Computed values

compound, space group, method, unit cell volume (12 atoms) [Å³], volume per atom [Å³]
LiCaAs, "Pnma, no. 62", r2SCAN+rVV10, 243.0, 20.25